Calculated properties

| crystal | space group | theory | volume-specific absorption cross-section σ_abs/V of a small sphere in H₂O (400–700 nm) [μm²/μm³] | volume-specific absorption cross-section σ_abs/V of a small sphere in H₂O (700–1350 nm) [μm²/μm³] |
|---|---|---|---|---|
| Y8GeAs3Se4 | R-3m, rhombohedral | r2SCAN meta-GGA | 12 | 18 |
| Hf2TiNi2Pd2P4 | Pm, monoclinic | r2SCAN meta-GGA | 14 | 3.8 |
| Ag2AuGa8 | C2/m, monoclinic | r2SCAN meta-GGA | 8.2 | 2.1 |
| MgPd2Zn | P4/mmm, tetragonal | r2SCAN meta-GGA | 27 | 4.6 |
| AgAuSn | R-3m | r2SCAN meta-GGA | 17 | 4.3 |
| Ti5WGa4 | P4/mmm | r2SCAN meta-GGA | 12 | 3.7 |
| YZr2Rh2 | I4/mmm, tetragonal | r2SCAN meta-GGA | 14 | 5.9 |
| Pd6ZnAl | P4/mmm, tetragonal | r2SCAN meta-GGA | 15 | 5.5 |
| Mo2IrPt | Pmmm | r2SCAN meta-GGA | 7.5 | 3.0 |
| LaGaGe2 | P-3m1, trigonal | r2SCAN meta-GGA | 12 | 4.6 |
| Na2PdCl5 | Cmcm, orthorhombic | r²SCAN+rVV10 | 13 | 20 |
| Ca2Ni12Si7 | P-6, hexagonal | r2SCAN meta-GGA | 21 | 5.5 |
| Zr4C2Se | R-3m, rhombohedral | r2SCAN meta-GGA | 15 | 5.2 |
| La2AgAl2 | C2/m, monoclinic | r2SCAN meta-GGA | 20 | 5.6 |
| KLi4Pd3F12 | Im-3, cubic | r2SCAN meta-GGA | 1.2 | 1.3 |
| LaY2Ga6 | P6/mmm, hexagonal | r2SCAN meta-GGA | 14 | 5.3 |
| Mn3CP | Cmcm | r2SCAN meta-GGA | 14 | 4.0 |
| CaLaGa2 | Fm-3m | r2SCAN meta-GGA | 14 | 6.1 |
| TiCoCuZn | F-43m | r2SCAN meta-GGA | 14 | 6.1 |
| Mg2ZrRh | I4/mmm, tetragonal | r2SCAN meta-GGA | 17 | 5.2 |
| Pa2AsN2 | P-3m1, trigonal | r2SCAN meta-GGA | 10 | 2.7 |
| TiPd12Sn3 | P4/mmm | r2SCAN meta-GGA | 12 | 2.7 |
| Rh4CuGa3 | Pmmm, orthorhombic | r2SCAN meta-GGA | 16 | 5.6 |
| Ag2Au5Zn2In | P4/mbm | r2SCAN meta-GGA | 17 | 2.2 |